DFT results

## orthorhombic LaSc3H4I8 [#44]
HSE06+D3 results
conventional cell volume: 822.6 Å³
number of formula units Z: 2
volume per atom: 25.71 Å³

## kesterite Cu2ZnSnSe4
PET-OMAD-S (machine-learned potential) results
conventional cell volume: 362.0 Å³
number of atoms in the cell: 16
volume per atom: 22.63 Å³

## KCl
GGA-PBE results
unit cell volume (Z = 4): 259.7 Å³

## CsRbKP [F-43m]
PET-MAD-S 1.6+D3(BJ) (machine-learned potential) results
unit cell volume: 548.4 Å³
number of atoms in the cell: 16

## tetragonal CaBGeP [#129]
GGA-PBEsol results
unit cell volume (8 atoms): 142.4 Å³

## Li3CuO2 [Cmme]
r²SCANh results
unit cell volume: 216.7 Å³
number of formula units Z: 4
volume per atom: 9.030 Å³

## hexagonal RuOsB2 [#187]
r²SCAN results
cell volume (4 atoms): 40.76 Å³
volume per atom: 10.19 Å³

## monoclinic Pb3OF4 [#5]
GGA-PBE results
unit cell volume: 663.0 Å³
number of atoms in the cell: 32

## hexagonal WC [#186]
GGA-PBE results
unit cell volume (8 atoms): 101.6 Å³

## orthorhombic Y3In5N8 [#35]
PET-MAD-S 1.6+D3(BJ) (machine-learned potential) results
volume of the conventional unit cell: 421.2 Å³
number of atoms in the cell: 32

## trigonal SnGe3C2 [#156]
r²SCAN results
cell volume V: 101.9 Å³
number of formula units Z: 1
volume per atom: 16.98 Å³

## hexagonal GeICl [#186]
r²SCAN+rVV10 results
unit cell volume: 180.8 Å³
number of formula units Z: 2

## YGa2Sn [P4/mmm]
r²SCAN results
cell volume V: 85.64 Å³
number of formula units Z: 1

## CrVN2 [P-3m1]
revTPSS results
unit cell volume: 33.36 Å³
number of formula units Z: 1
volume per atom: 8.340 Å³

## orthorhombic HfW3B4 [#25]
PET-OMAD-S (machine-learned potential) results
conventional cell volume: 86.01 Å³
number of atoms in the cell: 8

## rocksalt ScS
r²SCAN results
cell volume V (Z = 4): 141.6 Å³
volume per atom: 17.70 Å³

## trigonal Mg2Pd [#164]
MS1 results
volume of the unit cell (Z = 2): 104.2 Å³

## trigonal AlIn5Sb6 [#157]
PET-MAD-S 1.6 (machine-learned potential) results
unit cell volume: 407.8 Å³
number of atoms in the cell: 12

## orthorhombic Au3Cu4 [#69]
GGA-PBEsol results
remark: doubtful: it relaxed to a cell whose proportions differ from the given one's by over 8%
unit cell volume (28 atoms): 386.5 Å³

## orthorhombic BaSrMgAs2 [#36]
GGA-PBEsol results
unit cell volume: 592.1 Å³
number of atoms in the cell: 20

## hexagonal BeZnS2 [#187]
GGA-PBEsol results
unit cell volume (Z = 1): 69.81 Å³
volume per atom: 17.45 Å³

## rhombohedral Ag3MgAl3S7 [#146]
r²SCAN results
conventional cell volume (hexagonal axes): 905.5 Å³
number of formula units Z: 3

## tetragonal Ti4CrN5 [#87]
GGA-PBEsol results
unit cell volume (Z = 2): 182.4 Å³

## hexagonal NaMg2Hf2Ta [#187]
r²SCAN results
volume of the unit cell (Z = 1): 136.4 Å³

## tetragonal MgAg2SiTe4 [#82]
PET-OMat-S (machine-learned potential) results
cell volume V (Z = 2): 511.8 Å³

## monoclinic Sc8CoAu2 [#12]
r²SCAN results
unit-cell volume: 460.0 Å³
number of formula units Z: 2

## orthorhombic CTe2 [#60]
rVV10 results
cell volume V: 404.1 Å³
number of formula units Z: 4

## GaSF [R3m]
PET-MAD-S 1.6+D3(BJ) (machine-learned potential) results
volume of the unit cell (hexagonal axes, 9 atoms): 170.6 Å³
volume per atom: 18.96 Å³

## hexagonal Y3Pd5 [#189]
r²SCAN+rVV10 results
unit-cell volume: 159.0 Å³
number of formula units Z: 1
volume per atom: 19.88 Å³

## InGaO2 [P3m1]
r²SCAN+D3(BJ) results
cell volume V: 116.7 Å³
number of formula units Z: 2

## tetragonal SrRuO3 [#140]
MACE-MPA-0 (machine-learned potential) results
conventional cell volume: 251.0 Å³
number of atoms in the cell: 20

## tetragonal LiBa2AgO4 [#139]
r²SCAN+rVV10 results
unit-cell volume: 252.6 Å³
number of atoms in the cell: 16